Simulation summary

1. YBi(PO4)2 (I-4m2), electrons: r²SCAN+SOC maximum S²σ/τ at room temperature 12 ×10¹⁰ W/(m K² s), maximum S²σ/τ at 600 K 27 ×10¹⁰ W/(m K² s), maximum S²σ/τ at 900 K 34 ×10¹⁰ W/(m K² s)
2. Pd2USi2 (I4/mmm): r2SCAN ⟨V_Bader⟩(U) 20.6 Å3, ⟨V_Bader⟩(Pd) 17.7 Å3, ⟨V_Bader⟩(Si) 15.0 Å3